DFT results

| formula | symmetry | method | long-wavelength limit of the optical refractive index n∞ | high-frequency relative permittivity | real refractive index (589 nm) | optical birefringence (λ → ∞) | birefringence at a wavelength of 589 nm | Abbe number (νd) |
|---|---|---|---|---|---|---|---|---|
| Ba3Mo2O9 | R-3c | r²SCAN shifted to the HSE06 gap | 2.12 | 4.49 | 2.18 | 0.119 | 0.132 | 26 |
| NbTl2OCl5 | I4mm | r²SCAN+rVV10 shifted to the HSE06 gap | 2.06 | 4.23 | 2.13 | 0.025 | 0.047 | 19 |
| Al6Sr2O11 | Pnnm | r²SCAN shifted to the HSE06 gap | 1.67 | 2.78 | 1.68 | 0.012 | 0.013 | 66 |
| Cu2TlKBr4 | I222 | r²SCAN+rVV10 shifted to the HSE06 gap | 2.00 | 4.01 | 2.08 | 0.031 | 0.015 | 17 |